Task: estimate the PET-OMat-S (machine-learned potential) result for cobalt aluminide (space group #10).
Answer: unit cell volume 95.90 Å³ and number of atoms in the cell 8

Q: What does r2SCAN give for GaIn<sub>4</sub>Ag<sub>3</sub>La<sub>2</sub> (space group #115)?
A: The unit cell volume is 242.7 Å³ and the number of atoms in the cell is 10.

Q: What does r2SCAN give for Pb<sub>2</sub>SnSiO<sub>8</sub> (space group #65)?
A: The unit cell volume is 284.9 Å³ and the number of formula units Z is 2.

Task: estimate the SevenNet-0 (machine-learned potential) result for FeMn<sub>2</sub>Nb (space group #123).
Answer: unit cell volume 50.47 Å³ and number of formula units Z 1

Q: What does r2SCAN give for HfCaRb<sub>2</sub>O<sub>4</sub> (space group #13)?
A: The unit cell volume (Z = 2) is 256.3 Å³ and the volume per atom is 16.02 Å³.

Task: estimate the PBEsol result for ZrSn<sub>2</sub>GeSi<sub>4</sub>O<sub>16</sub> (space group #69).
Answer: unit cell volume 946.6 Å³ and number of atoms in the cell 96

Q: What does r2SCAN give for ordered ZnHf<sub>0.5</sub>Ti<sub>0.5</sub>N<sub>2</sub> (space group #31)?
A: The unit cell volume is 201.8 Å³, the number of atoms in the cell is 16 and the volume per atom is 12.61 Å³.

Task: estimate the PBEsol result for FeB-type lanthanum monosilicide.
Answer: unit cell volume 198.1 Å³, number of formula units Z 4 and volume per atom 24.76 Å³

Q: What does r²SCAN+rVV10 give for Rb2Au3 (space group Immm)?
A: The unit cell volume (10 atoms) is 283.7 Å³.

Q: What does r2SCAN give for BaAl2TiO6 (space group R32)?
A: The unit cell volume (hexagonal axes) is 322.5 Å³ and the number of formula units Z is 3.

Q: What does PBEsol give for Nb4AuSiC2 (space group P-6m2)?
A: The unit cell volume is 113.4 Å³ and the number of atoms in the cell is 8.

Task: estimate the PBEsol result for InAu<sub>2</sub>Yb (space group #225) (remark: doubtful).
Answer: unit cell volume (16 atoms) 318.3 Å³

Task: estimate the r²SCAN+rVV10 result for ordered MgSn<sub>0.5</sub>Si<sub>0.25</sub>Ge<sub>0.25</sub>O<sub>3</sub> (space group #146).
Answer: unit cell volume (hexagonal axes, 60 atoms) 597.2 Å³

Q: What does PBEsol give for Fe2CoNi (space group P4/mmm)?
A: The unit cell volume (Z = 1) is 43.23 Å³.

Task: estimate the r2SCAN result for Pb<sub>2</sub>SrBa<sub>2</sub>O<sub>7</sub> (space group #29).
Answer: unit cell volume 792.0 Å³, number of atoms in the cell 48 and volume per atom 16.50 Å³

Q: What does vdW-DF3-opt2 give for RuTi<sub>5</sub> (space group #123)?
A: The unit cell volume (Z = 1) is 95.93 Å³ and the volume per atom is 15.99 Å³.

Task: estimate the rVV10 result for KEuPSe4 (space group P21/m).
Answer: unit cell volume (Z = 2) 409.1 Å³

Q: What does PBE give for ZrMgBr<sub>3</sub>Cl<sub>3</sub> (space group #162)?
A: The unit cell volume (Z = 2) is 507.2 Å³.

Task: estimate the WC result for InPd<sub>2</sub>Zr (space group #225).
Answer: unit cell volume (Z = 4) 279.6 Å³

Q: What does SCAN+rVV10 give for Ir<sub>4</sub>ErMg (space group #216)?
A: The unit cell volume (24 atoms) is 388.5 Å³.

Task: estimate the r2SCAN result for HfInAg<sub>3</sub>O<sub>5</sub> (space group #157).
Answer: unit cell volume 894.6 Å³ and number of atoms in the cell 60

Q: What does MACE-MPA-0 (machine-learned potential) give for NaHZnP<sub>2</sub>O<sub>7</sub> (space group #2)?
A: The unit cell volume is 272.7 Å³ and the number of formula units Z is 2.

Task: estimate the rev-vdW-DF2 result for HfZrTi2Sn2S12 (space group P1).
Answer: unit cell volume 393.1 Å³ and number of formula units Z 1

Q: What does HSE06 give for CaLiCO<sub>3</sub>F (space group #187)?
A: The unit cell volume (7 atoms) is 92.00 Å³.